Calculated properties

S1 Se5 W3 (No. 156) was studied in DFT-LDA, where its energy of formation equals -0.41 eV per atom.
Within r²SCAN, Cd4MgSe5 (I-4m2) is found to have a lowest optical phonon at the zone centre (negative if imaginary) of 35.46 cm⁻¹, a mean electronic relative permittivity of 5.940 and a long-wavelength refractive index (mean over directions) of 2.437.
Within r²SCAN + spin-orbit coupling, FeAsSe (P21/c) (remark: The undoped crystal's own electrons and holes change the coefficient by 10 μV/K or more up to 10¹⁹ per cm³ at 600 K and up to 10²⁰ at 900 K, and the second set's often at heavier doping and lower temperature too. Those values, of which some even have their sign reversed, hang on the gap, and on giving electrons and holes the same relaxation time. r2SCAN usually makes a gap too narrow) is found to have a undoped Seebeck coefficient with scattering by density of states (300 K) of -174 μV/K, a undoped Seebeck coefficient with scattering by density of states (600 K) of -147 μV/K and a undoped Seebeck coefficient with scattering by density of states (900 K) of -161 μV/K.
In1 Ni1 Pd6 (No. 123) was studied in r²SCAN + spin-orbit coupling, where its orbital moments (spins along a, Ni) equals 0.094 μB and its orbital moments (spins along c, Ni) equals 0.083 μB.